Compound & Space group & Method & Remark & Result \\
\hline
Hf3MoN4 & I4/mmm & hybrid DFT (HSE06) & - & cell volume (16 atoms) 179.4 Å³ \\
tetragonal Li$_3$La & P4/mmm & DFT (r2SCAN) & doubtful & cell volume (4 atoms) 110.7 Å³; volume per atom 27.67 Å³ \\
Mg3(BO3)F3 & P63/m & DFT (r2SCAN) & - & cell volume (Z = 2) 207.4 Å³; volume per atom 10.37 Å³ \\
Ba2LaO3F & P4/nmm & hybrid DFT (HSE06) & - & cell volume (14 atoms) 290.4 Å³ \\
triclinic Ba$_6$In$_4$AsP$_7$ & P1 & DFT-PBEsol & - & cell volume 530.5 Å³; number of formula units Z 1; volume per atom 29.47 Å³ \\
Hf$_3$MgCaC$_2$O$_3$ & R3m, rhombohedral & DFT (r2SCAN) & - & cell volume (hexagonal axes, 30 atoms) 362.4 Å³ \\
Cs2GeCl5I & I4mm & PBEsol+D3 & - & cell volume (Z = 2) 562.1 Å³ \\
monoclinic Mg$_2$Cd$_2$Hg$_2$TeS$_5$ & C2 & DFT (r2SCAN) & - & cell volume (24 atoms) 628.4 Å³; volume per atom 26.18 Å³ \\
orthorhombic ZrSi & Cmmm & DFT-PBE & - & cell volume (Z = 2) 72.72 Å³; volume per atom 18.18 Å³ \\
HfPb2GeO8 & Cmm2 & DFT (r2SCAN) & - & cell volume (Z = 2) 297.2 Å³ \\
hexagonal Ho$_3$FeAl$_3$Si$_2$ & P$\bar{6}$2m & DFT-PBE & - & cell volume (9 atoms) 168.9 Å³ \\
rock-salt NaF & - & rVV10 & - & cell volume 99.52 Å³; number of atoms in the cell 8; volume per atom 12.44 Å³ \\
orthorhombic MgCu$_2$Zn$_3$ & Cmmm & DFT (r2SCAN) & - & cell volume (12 atoms) 176.7 Å³ \\
Pd4Ag5 & Immm & hybrid DFT (HSE06) & - & cell volume 294.5 Å³; number of formula units Z 2 \\
triclinic Ti$_2$PdS$_6$ & P$\bar{1}$ & rVV10 & - & cell volume (9 atoms) 178.5 Å³ \\
trigonal Ga$_5$AlAs$_5$Bi & P3m1 & MACE-MPA-0 (machine-learned potential) & - & cell volume 300.5 Å³; number of atoms in the cell 12 \\